First-principles data

compound, symmetry, functional, magnetic moment [μB per formula unit]
hexagonal HgF2, #186, r²SCAN+rVV10, 0.00